First-principles data

Formula & Space group & Case & Theory & Remark & Result \\
\hline
AgAu2Sc2InO6 & C2/m & - & HSE06 & - & computed smallest valence-to-conduction band separation at the same k-point 1.80 eV \\
Ce2Co2PbGeH2 & P4mm & - & PBEsol & - & crystal density 9.190 g cm⁻³; average nearest-neighbor distance ⟨d$_{NN}$⟩ 2.392 Å; lattice parameter along the a axis 4.094 Å; lattice constant c 7.332 Å; average nearest-neighbor distance at the 4-coordinate Pb site 2.593 Å \\
orthorhombic Na$_{2}$AgAsO$_{4}$ & Pmn2$_{1}$ & - & r2SCAN & - & computed smallest valence-to-conduction band separation at the same k-point 2.31 eV \\
orthorhombic ZrTiC & Pmmn & - & PBEsol & - & dimensionless electron–phonon coupling λ$_{el}$-ph 0.476; electron mean free path λ (300 K) 4.306 nm \\
tetragonal ordered Mg$_{0.5}$Hg$_{0.5}$Te & P$\bar{4}$m2 & +0.5% (001) biaxial strain & vdW-DF3-opt1 & - & computed bandgap 0.54 eV \\
Cu2HgSnTeSe3 & Cm & - & r²SCAN+rVV10 & without LO-TO splitting & highest optical phonon frequency at Γ 226 cm⁻¹ \\
tetragonal Mg$_{2}$Ir$_{5}$ZnSi$_{2}$ & P4/mbm & - & r2SCAN & - & stiffness coefficient c$_{11}$ 288 GPa; stiffness coefficient c$_{12}$ 134 GPa; stiffness coefficient c$_{13}$ 186 GPa; stiffness coefficient c$_{33}$ 236 GPa; stiffness coefficient c$_{44}$ 106 GPa; stiffness coefficient c$_{66}$ 104 GPa \\
LaMn6Ge6 & Cmmm & - & r²SCAN+DMFT at 600 K with a fixed double counting & - & magnetic-ion PDOS normalized to the total DOS at the poorer DMFT gap edge (0 when the gap is absent or determined by a wide band) 0.00 %; mean persistent Mn moment (DMFT) 2.62 μ_B \\
orthorhombic Mg$_{5}$Ag$_{2}$In$_{4}$ & Pbam & - & r2SCAN & - & Fermi-level DOS projected onto Ag 4d orbitals (per eV per Ag atom) 0.036; Fermi-level DOS projected onto In 5s orbitals (per eV per In atom) 0.10; Fermi-level DOS projected onto In 5p orbitals (per eV per In atom) 0.48 \\
monoclinic Y$_{4}$AsTe$_{2}$S & P2/m & - & r²SCAN+rVV10 & metallic, and in good metals electrons carry most of the heat & Pugh ratio (K/G) 1.63; longitudinal sound velocity v$_{L}$ 4.93 km/s; transverse speed of sound 2.86 km/s; average sound velocity 3.18 km/s; Debye temperature θ$_{D}$ 320 K; minimum phonon thermal conductivity 0.68 W/(m·K) \\
triclinic TlSn$_{2}$VCl$_{8}$ & P$\bar{1}$ & - & r²SCAN+SOC & - & spin magnetisation 0.07 T \\
monoclinic Zn$_{3}$Se$_{2}$S & Cc & chromium on the zinc site (CrZn), 4a site at (0.02, 0.42, 0.01) & r²SCAN with HSE06 band edges & - & number of singly occupied orbitals in the +2 charge state 2; number of singly occupied orbitals in the +1 charge state 3; number of singly occupied orbitals in the 0 charge state 4; number of singly occupied orbitals in the -1 charge state 5 \\
wolframite-type ScTaO$_{4}$ & - & - & r2SCAN & - & crystal density 6.89 g cm⁻³; ΔE vs. competing phases -71 meV/atom; E$_{coh}$ 7.37 eV/atom \\
tetragonal CuBSe$_{2}$(103) on an orthorhombic Sr$_{2}$PdO$_{3}$(001) substrate & - & - & r²SCAN+rVV10 & - & interface separation energy 0.65 J/m2; shortest nearest-neighbor distance across the interface 1.91 Å; dipole potential step across the interface 1.55 eV \\
orthorhombic SrNb$_{8}$O$_{14}$ & Pbam & lithium interstitial ($\mathrm{Li_{i}}$) & r2SCAN & may include the filling of a band & Li binding energy (one added atom) 1.49 eV; insertion voltage for a single Li atom 1.49 V \\
tetragonal KTiF$_{2}$Cl$_{2}$ & P4/mmm & neutral potassium vacancy defect (VK), 24-atom host supercell & r2SCAN & - & near-E$_{F}$ spin polarization 98.64 %; total spin magnetic moment of the cell 3 μ_B; largest local spin magnetic moment μ$_{spin}$ 0.591 μ_B \\